compound, space group, theory, result
monoclinic Li3Pu2HfSe6, C2/m, r2SCAN, abs(m_spin) on Pu (SOC) 4.84 μB; abs(m_spin) on Hf (SOC) 0.17 μB; total ms (with SOC) 10.68 μB per formula unit
monoclinic Cs2PaNpSe4, P2/m, r2SCAN+rVV10, abs(m_spin) on Pa (SOC) 1.17 μB; abs(m_spin) on Np (SOC) 3.66 μB
orthorhombic Ni2Ir, Cmcm, r2SCAN, abs(m_spin) on Ir (SOC) 0.36 μB; total ms (with SOC) 1.85 μB per formula unit
YbIrGe, Pnma, r2SCAN, abs(m_spin) on Yb (SOC) 0.26 μB
orthorhombic HfNbMn, Imma, r2SCAN, abs(m_spin) on Mn (SOC) 2.96 μB
V2CrCoIr2Al2, P-4m2, r2SCAN, abs(m_spin) on V (SOC) 0.78 μB; abs(m_spin) on Cr (SOC) 1.84 μB; abs(m_spin) on Co (SOC) 1.51 μB; total ms (with SOC) 1.01 μB per formula unit
NaPb2NpBr8, P2/m, r2SCAN+rVV10, abs(m_spin) on Np (SOC) 3.63 μB; total ms (with SOC) 3.88 μB per formula unit
tetragonal V3Mo2Au, P4/mmm, r2SCAN, abs(m_spin) on Mo (SOC) 0.29 μB